| formula | space group | theory | remark | calculated optical energy gap from BSE on top of G0W0 [eV] |
|---|---|---|---|---|
| orthorhombic Ba2O3Pd | Immm | G0W0 with the Bethe-Salpeter equation (from r²SCAN) | estimated for the indirect exciton, with the direct one at 1.79 eV | 1.30 |
| zinc-blende CRu | - | G0W0 with the Wannier-Mott model (from r²SCAN) | estimated for the indirect exciton, with the direct one at 1.13 eV, and with the binding by the Wannier-Mott model | 0.77 |
| Ag2ZnPtO4 | P-31m | G0W0 with the Bethe-Salpeter equation (from r²SCAN) | estimated for the indirect exciton, with the direct one at 1.36 eV | 0.85 |